| Crystal | Symmetry | System | Functional | Remark | Result | lab value |
|---|---|---|---|---|---|---|
| Mo3Rh | Pm-3n | - | PBEsol | - | lowest zone-center optical phonon frequency (negative if imaginary) 102.5 cm-1 | - |
| titanium ruthenium oxide TiRu2O6 | Pnnm, orthorhombic | - | r²SCAN+U | - | highest magnetic moment on any atom 0.94 μB; magnetization 0.00 T; E(lowest non-FM order) − E(FM) -81.4 meV per magnetic atom | - |
| CaGa7 intermetallic | C2/m, monoclinic | - | r2SCAN | - | Ga 4s orbital occupancy per atom 1.2; gallium 4s band centre (filled states only, Fermi level at zero) -5.92 eV; Ga 4p orbital occupancy per atom 2.0; gallium 4p band centre (filled states only, Fermi level at zero) -3.94 eV | - |
| magnesium hafnium nitride MgHf3N4 | R-3m, rhombohedral | (01-15)-oriented surface | r2SCAN | - | vacuum work function 2.86 eV | - |
| barium ruthenium oxide Ba4Ru3O10 | I4/mmm, tetragonal | - | r2SCAN | - | avg. Bader vol. (Ba) 21.6 Å3; avg. Bader vol. (Ru) 10.5 Å3; avg. Bader vol. (O) 11.9 Å3 | - |
| copper gallium aluminum sulfide Cu2GaAlS4 | I-4, tetragonal | - | r2SCAN | - | dν/dP of the highest-wavenumber mode 7.0 cm-1/GPa; mode Grüneisen parameter of the highest-frequency phonon 1.41; lowest mode gamma of vibrations at 50 cm-1 or higher 0.0; K0 87 GPa | - |
| AgAlSiTe4 | I-4, tetragonal | - | r²SCAN+rVV10 | - | root-mean-square displacement of silver along the c axis at 298 K 0.150 Å; Ag RMS displacement ⊥ c at 298 K 0.148 Å; root-mean-square displacement of aluminum along the c axis at 298 K 0.113 Å; Al RMS displacement ⊥ c at 298 K 0.122 Å; root-mean-square displacement of silicon along the c axis at 298 K 0.105 Å; Si RMS displacement ⊥ c at 298 K 0.107 Å | - |
| C15H11F2NO | P-1 | - | r²SCAN+rVV10 | - | NN H–N separation 1.02 Å; NN C–H separation 1.08 Å; NN C–O separation 1.23 Å; NN C–F separation 1.34 Å; NN C–N separation 1.37 Å; smallest carbon–carbon separation d_min 1.38 Å | - |
| copper germanium sulfide | P31m, trigonal | - | r2SCAN | - | Drude plasma energy ħΩ_p 1.22 eV; Fermi velocity vF (rms) 1.83 ×10⁵ m/s; λ × ρ0 66.6 ×10⁻¹⁶ Ω m²; smallest principal plasma frequency 1.03 eV; maximum plasma energy ħω_p 1.30 eV; ρ × λ (best axis) 58.9 ×10⁻¹⁶ Ω m² | - |
| KLi3Fe(C2O4)3 | C2/c, monoclinic | - | r²SCAN+U | - | elastic constant C44 10.4 GPa; elastic constant C55 9.4 GPa; elastic constant C66 6.3 GPa; elastic constant C15 0.6 GPa; elastic constant C25 0.3 GPa; elastic constant C35 1.4 GPa | - |
| Ba2CrSbO6 | C2/m, monoclinic | on the lattice of Sr2CrSbO6 | r2SCAN | without LO-TO splitting | ω_max(Γ) 827 cm-1 | - |
| strontium calcium oxide Sr2CaO3 | P-3m1, trigonal | - | r2SCAN | - | valence-band hole effective mass within the ab plane 1.5 m_0; c-axis hole effective mass 1.6 m_0 | - |
| vacancy-ordered double perovskite cesium hexachloroplatinate | - | - | r²SCAN+rVV10 | - | E_hull 0.0 meV atom⁻¹; cohesive energy 3.32 eV per atom; crystal density 4.30 g/cm3; formation energy with SOC -1.598 eV per atom | density 4.197 g/cm³ |
| Mg3HfNi4 intermetallic | P4/mmm, tetragonal | - | r2SCAN | - | net magnetic moment μ 0.00 μ_B/atom | - |
| η-W3Fe3C | - | - | r²SCAN+SOC | - | tungsten orbital moment m_orb for S ∥ a 0.014 μB | - |
| lithium yttrium ruthenium oxide LiY2RuO6 | C2/m, monoclinic | - | PBEsol | - | mean bond length between the Y site and its 5 nearest neighbours 2.266 Å | - |
| copper metasilicate | Pmma, orthorhombic | neutral vacant Cu site (VCu), Cu-rich | r²SCAN+rVV10 | - | unrelaxed E_form 4.50 eV; net moment change 1 μB | - |
| Rb2Ce2HfS6 | C2/m | - | r²SCAN+rVV10 | - | E_hull 32 meV atom⁻¹; cohesive energy 5.25 eV per atom; crystal density 4.17 g/cm3; formation energy with SOC -2.011 eV per atom | - |
| amorphous Zn0.6Ti0.4O1.4 on GaN | - | - | r²SCAN with hybrid band edges | a learned potential made the glass; this method failed a lab check: barrier for electrons | conduction band discontinuity (Zn0.6Ti0.4O1.4 minus GaN) 0.697 eV | - |
| Ca2PdAl3 intermetallic | R-3m, rhombohedral | - | r2SCAN | - | Drude plasma energy ħΩ_p 5.02 eV; Fermi velocity vF (rms) 6.66 ×10⁵ m/s; λ × ρ0 13.8 ×10⁻¹⁶ Ω m²; smallest principal plasma frequency 4.64 eV; maximum plasma energy ħω_p 5.20 eV; ρ × λ (best axis) 13.3 ×10⁻¹⁶ Ω m² | - |
| ScZr2Ga9 intermetallic | P4/mmm, tetragonal | - | r2SCAN | - | Ga 4p orbital occupancy per atom 2.0; gallium 4p band centre (filled states only, Fermi level at zero) -4.15 eV | - |
| Na2CaVO(PO4)2 | Pnma, orthorhombic | - | r²SCAN+U | - | rms atomic displacement of sodium per Cartesian direction at 0 K 0.065 Å; rms atomic displacement of calcium per Cartesian direction at 0 K 0.049 Å; rms atomic displacement of vanadium per Cartesian direction at 0 K 0.039 Å; rms atomic displacement of phosphorus per Cartesian direction at 0 K 0.039 Å; rms atomic displacement of oxygen per Cartesian direction at 0 K 0.058 Å | - |
| strontium rhodium oxide Sr3Rh2O7 | I4/mmm, tetragonal | - | r2SCAN | - | bare Drude plasma energy 2.99 eV; lowest bare plasma energy over all polarisations 0.29 eV; fraction of incident sunlight absorbed by an opaque specimen 68 %; light transmittance τv of a 10 nm layer 60 %; width of the energy range where the principal components of Re ε differ in sign 0.68 eV; average interband dielectric loss factor ε″ over the 800–2500 nm band 1.2 | - |
| ScZrInGa intermetallic | P4mm, tetragonal | - | r2SCAN | - | bulk modulus 90 GPa | - |